Simulation summary

tetragonal Mg₃Zr₄Al (P4/mmm, no. 123) was studied in HISS, where its volume of the unit cell equals 167.9 Å³ and its number of atoms in the cell equals 8.

Within DFT-PBEsol, rhombohedral Hf₄Mo (R-3m, no. 166) is found to have a conventional cell volume (hexagonal axes, Z = 3) of 299.6 Å³.

Within DFT-r2SCAN, CaTiN2 (R-3m) is found to have a cell volume V (hexagonal axes, 12 atoms) of 138.1 Å³.

trigonal CSi₃ (P3m1, no. 156) was studied in GFN1-xTB (tight binding), where its cell volume V equals 65.14 Å³ and its number of atoms in the cell equals 4.

Within DFT-r2SCAN, Ba6PtAu (P-31c) is found to have a volume of the conventional unit cell (Z = 2) of 831.0 Å³ and a volume per atom of 51.94 Å³.

orthorhombic MgCdF₄ (Cmmm, no. 65) was studied in PET-MAD-S 1.6+D3(BJ) (machine-learned potential), where its unit cell volume equals 155.0 Å³ and its number of formula units Z equals 2.

Within PBE0, monoclinic Cs₂CO₃ (P2₁/c, no. 14) is found to have a volume of the unit cell of 529.0 Å³ and a number of atoms in the cell of 24.

Within DFT-r2SCAN, alpha-quartz GeO2 (P3121) is found to have a volume of the conventional unit cell of 122.5 Å³ and a number of formula units Z of 3.

Ta3Nb2Au (P4/mmm) was studied in SevenNet-l3i5 (machine-learned potential) (remark: doubtful: it relaxed to a cell whose proportions differ from the given one's by over 8%), where its unit cell volume equals 109.9 Å³, its number of formula units Z equals 1 and its volume per atom equals 18.31 Å³.

PdFe2 (C2/m) was studied in PET-OMat-S (machine-learned potential) (remark: not the ground state; doubtful: it relaxed to a cell whose proportions differ from the given one's by over 8%), where its unit cell volume (Z = 2) equals 79.32 Å³.

MgO (Fm-3m) was studied in PBE+D3, where its unit-cell volume equals 74.88 Å³ and its number of atoms in the cell equals 8.

Within r2SCAN+rVV10, trigonal Sr₆Ca₂YO₉ (P-31m, no. 162) is found to have a conventional cell volume of 283.0 Å³ and a number of formula units Z of 1.

cubic TiPdNiAl (F-43m, no. 216) was studied in DFT-PBEsol, where its unit cell volume (Z = 4) equals 218.2 Å³ and its volume per atom equals 13.64 Å³.

CuPt-ordered InGaP₂ was studied in DFT-PBE, where its unit cell volume (hexagonal axes) equals 283.5 Å³ and its number of formula units Z equals 3.

La5Se6 (C2/m) was studied in r2SCAN+rVV10, where its unit cell volume (22 atoms) equals 667.7 Å³.

tetragonal Ta₈Re (I4/mmm, no. 139) was studied in DFT-PBEsol, where its cell volume V (18 atoms) equals 310.0 Å³.

Within PET-OMAD-S (machine-learned potential), W2Mo (P-3m1) is found to have a unit-cell volume (3 atoms) of 46.77 Å³.

Within DFT-PBEsol, rhombohedral Mg₃HgZnS₅ (R3m, no. 160) is found to have a volume of the conventional unit cell (hexagonal axes) of 672.7 Å³ and a number of formula units Z of 3.

rock-salt SrS (Fm-3m) was studied in DFT-PBE, where its conventional cell volume (Z = 4) equals 223.8 Å³.

Within DFT-r2SCAN, MgPd14Cu (Amm2) is found to have a cell volume of 474.2 Å³ and a number of formula units Z of 2.

Within PBE+U, monoclinic SrNdCo₄O₇ (C2, no. 5) is found to have a volume of the unit cell (26 atoms) of 360.4 Å³ and a volume per atom of 13.86 Å³.

Within DFT-r2SCAN, cubic LiPd₃ (Pm-3m, no. 221) is found to have a unit cell volume (Z = 1) of 56.92 Å³.

orthorhombic In₃AlP₂Sb₂ (Pmm2, no. 25) was studied in HISS+SOC, where its volume of the unit cell equals 224.7 Å³ and its number of formula units Z equals 1.

Within DFT-HSE06, tetragonal Hf₄Fe₃Ir (P4/mmm, no. 123) (remark: doubtful) is found to have a unit cell volume of 138.3 Å³, a number of atoms in the cell of 8 and a volume per atom of 17.28 Å³.